Calculated properties

We ran DFT-r2SCAN on In10SnS14 (space group Pm) and found that its number of electrons in occupied 3p states per S atom is 4.6 and its barycentre of the filled part of the S 3p band referenced to the valence band edge E$_{v}$ is -2.59 eV. When RhF$_{3}$ (rhodium(III) fluoride) (space group Pnma) is calculated with DFT-r2SCAN, the average Bader charge of Rh is 1.73 e and the average Bader charge of F is -0.58 e.